Computed values

We ran r2SCAN+U on Fe(SO4)2 in P1, no. 1 and found that its 3d orbital population per Fe atom (occupied states) is 5.6, its Fe 3d-band center vs. VBM (occupied states) is -6.20 eV, its 3p orbital population per S atom (occupied states) is 1.2, its S 3p-band center vs. VBM (occupied states) is -6.24 eV, its 2p orbital population per O atom (occupied states) is 4.8 and its O 2p-band center vs. VBM (occupied states) is -3.17 eV.
We ran r2SCAN+rVV10 on SrLaBi in I4/mmm, no. 139 and found that its 5d orbital population per La atom (occupied states) is 2.4, its barycentre of the filled part of the La 5d band referenced to the Fermi energy is -1.41 eV, its 4f orbital population per La atom (occupied states) is 0.1, its barycentre of the filled part of the La 4f band referenced to the Fermi energy is -1.12 eV, its 6s orbital population per Bi atom (occupied states) is 1.7 and its barycentre of the filled part of the Bi 6s band referenced to the Fermi energy is -10.86 eV.